DFT results

We ran DFT-r2SCAN on InSc2S4 in #12 and found that its Debye sound velocity is 3.11 km/s, its maximum sound velocity over all directions is 6.10 km/s, its speed of the slowest acoustic mode in its slowest direction is 2.19 km/s, its longitudinal acoustic impedance of the polycrystalline aggregate is 15.5 MRayl and its amorphous limit of the lattice thermal conductivity at room temperature from the Cahill model is 0.66 W/m·K.